At the r²SCAN+rVV10 level, NdLa$_{2}$K$_{3}$Te$_{6}$ in C2/m shows a DOS effective mass m$_{d}$* of the conduction band of 1.4 m_e, an effective density of states in the conduction band at room temperature of 4.1e+19 cm^-3, a ΔE to next CB of 0.23 eV, a valence-band hole effective mass of 0.72 m_e, a density-of-states mass m$_{d}$* for holes of 1.3 m_e and a N$_{V}$ (300 K) of 3.6e+19 cm^-3.
At the r2SCAN meta-GGA level, CaP in P-62m shows a d$_{NN}$(P–P) of 2.24 Å and a shortest Ca–P bond length of 2.89 Å.
According to OFR2, RuGa2 in Fddd has a computed direct gap E$_{g}$^dir of 1.00 eV.
According to r²SCAN+rVV10, TlSe-type TlS has a DOS effective mass m$_{d}$* of the conduction band of 0.84 m_e, an effective density of states in the conduction band at room temperature of 1.9e+19 cm^-3, a ΔE to next CB of 1.18 eV, a valence-band hole effective mass of 0.54 m_e, a density-of-states mass m$_{d}$* for holes of 0.57 m_e and a N$_{V}$ (300 K) of 1.1e+19 cm^-3. When TlS (I4/mcm) is measured, the hole mass is 0.11 m_e (tetragonal, density-of-states).
At the r2SCAN meta-GGA level, FePd4Cu4 in I4/mmm shows a bulk modulus B of 173 GPa.
At the r2SCAN meta-GGA level, Bi$_{2}$Pd$_{4}$Zr$_{3}$Sb$_{2}$ in I-42m shows a one-dimensional r.m.s. amplitude of vibration of zirconium atoms at 0 K of 0.036 Å, a one-dimensional r.m.s. amplitude of vibration of palladium atoms at 0 K of 0.037 Å, a one-dimensional r.m.s. amplitude of vibration of bismuth atoms at 0 K of 0.031 Å and a one-dimensional r.m.s. amplitude of vibration of antimony atoms at 0 K of 0.036 Å.
At the r2SCAN meta-GGA level, ZrPdSi in Pnma shows a G of 97.8 GPa, a tensile modulus of 247 GPa, a Poisson ratio (ν) of 0.26, a theoretical density of 7.61 g/cm³, a bulk modulus B of 172 GPa and a universal elastic anisotropy index of 0.17.
At the r2SCAN meta-GGA level, PtOsNb$_{6}$ in Pm-3 shows a Nb 4d orbital occupancy per atom of 4.2, an occupied Nb 4d band center relative to the Fermi level of -2.31 eV, an Os 5d orbital occupancy per atom of 6.8, an occupied Os 5d band center relative to the Fermi level of -2.88 eV, a Pt 5d orbital occupancy per atom of 8.7 and an occupied Pt 5d band center relative to the Fermi level of -4.39 eV.
At the PBEsol+SOC level, ZrHf$_{3}$S$_{5}$Te$_{3}$ in P3m1 shows a density of electronic states g(E) within roughly 0.4 eV on either side of the Fermi level of 0.284 states/eV per atom.
According to r2SCAN meta-GGA, Cu$_{2}$La$_{2}$Si in Cmmm has a DOS(E$_{F}$) of 0.60 per eV per atom.
According to r2SCAN meta-GGA, Sr2CaGa in P4/mmm has an imaginary part of the interband dielectric function at 3 eV of 3.7 and an imaginary part of the interband dielectric function at 5 eV of 2.8.
According to r2SCAN meta-GGA, Cu3(AsO4)2 in P-1 has a one-dimensional r.m.s. amplitude of vibration of copper atoms at 0 K of 0.044 Å, a one-dimensional r.m.s. amplitude of vibration of arsenic atoms at 0 K of 0.035 Å and a one-dimensional r.m.s. amplitude of vibration of oxygen atoms at 0 K of 0.058 Å.
According to r²SCAN shifted to the HSE06 gap, TcCdO$_{4}$Br in C2/m has a direct absorption onset at α = 1 μm⁻¹ of 3.15 eV, a computed excess of the optical onset over the energy gap of 0.31 eV, a direct optical absorption coefficient α at λ = 589 nm of 0.00 per μm and a maximum theoretical PV efficiency for a 0.5-micrometer-thick absorber (direct absorption only) of 3.7 %.
According to DFT (PBEsol), a $\mathrm{P_{Te}}$ center (site 2 of 5) in Hg$_{2}$Cd$_{3}$Te$_{5}$ in Cm (sublattice concentration 1/15) (remark: doubtful) has a substitution energy of 1.1 eV.
At the r2SCAN meta-GGA level, SnCuCe$_{3}$S$_{7}$ in P6$_{3}$ shows a G of 24.9 GPa, a tensile modulus of 64.8 GPa, a Poisson ratio (ν) of 0.30, a theoretical density of 4.95 g/cm³, a bulk modulus B of 50.5 GPa and a universal elastic anisotropy index of 2.6. Experimentally, SnCuCe3S7 (P63) has a density of 5.059 g/cm³ (hexagonal, calculated from X-ray cell).
According to r2SCAN meta-GGA, Ir$_{4}$RuY$_{5}$ in P4/mmm has a theoretical density of 11 g/cm³.
At the r²SCAN+rVV10 level, ZnHgSe$_{2}$ in I-42d shows an elastic stiffness constant C$_{11}$ of 77.1 GPa, an elastic stiffness constant C$_{12}$ of 53.1 GPa, an elastic stiffness constant C$_{13}$ of 52.4 GPa, an elastic stiffness constant C$_{33}$ of 73.6 GPa, an elastic stiffness constant C$_{44}$ of 28.8 GPa and an elastic stiffness constant C$_{66}$ of 29.4 GPa.
According to r2SCAN meta-GGA, K2PdF4 in C2/m has a formation energy relative to the convex hull of 0.0 meV per atom, a cohesive energy (E$_{coh}$) of 3.72 eV per atom and a theoretical density of 3.61 g/cm³.
At the r²SCAN+rVV10 level, F-43m GaP(110) on Pnma Sb2S3(100) shows an ideal work of separation (W$_{sep}$) of 0.354 J/m2, a d$_{min}$ (film–substrate) of 2.47 Å and an interface dipole of 0.733 eV.
According to r2SCAN meta-GGA, Al$_{2}$V$_{3}$TiC$_{2}$ in P3m1 has an elastic stiffness constant C$_{11}$ of 347 GPa, an elastic stiffness constant C$_{12}$ of 77.0 GPa, an elastic stiffness constant C$_{13}$ of 97.4 GPa, an elastic stiffness constant C$_{33}$ of 335 GPa, an elastic stiffness constant C$_{44}$ of 148 GPa and an elastic stiffness constant C$_{14}$ of -1.6 GPa.
According to r2SCAN meta-GGA, Pt$_{12}$TaY$_{3}$ in P4/mmm has a real part of the dielectric function at 633 nm of 22 and an imaginary part of the relative permittivity at 633 nm of 31.
According to HSE06 hybrid DFT, TaRb$_{3}$Te$_{4}$ in I-43m has a computed bandgap energy of 2.0 eV.
At the r²SCAN+rVV10 level, BaAg2SiTe2S2 in C2 shows a rate of change of the band gap with pressure of -39.5 meV/GPa, a computed band gap volume deformation potential of 1.14 eV, a computed direct band gap deformation potential ∂E$_{g}$,dir/∂ln V of 1.14 eV and a bulk modulus B of 28.9 GPa.
According to r2SCAN meta-GGA, Na$_{5}$SiAs$_{3}$ in P2$_{1}$/c has an enthalpy of formation of -0.6 eV per atom.